ScLaSrGeO6 in R3
functional: r2SCAN meta-GGA
total magnetic moment per formula unit: 0.00 μB

BaLi$_{2}$MnO$_{8}$V$_{2}$ in No. 147
functional: r²SCAN+U
remark: the magnetic order is undecided
magnetic moment: 0.00 μB per formula unit

Mn$_{2}$Sb$_{2}$Sr in No. 164
functional: DFT (PBE)
total spin moment: 0.00 μB per formula unit

Y2CoWO6 in R-3
functional: WC
remark: another spin order may be lower
total spin moment per formula unit: 2.98 μB

LiCuIn4 in I422
functional: r2SCAN meta-GGA
magnetic moment: 0.00 μB per formula unit

CaMgP8 in C2221
functional: r²SCAN+rVV10
magnetic moment: 0.00 μB/formula unit

GdScCu8Ga2 in P-4m2
functional: DFT (PBEsol)
remark: another spin order may be lower
total spin moment per formula unit: 7.03 μB

indium sesquiselenide in No. 5
functional: HSE06+D3
net moment: 0.00 μB/formula unit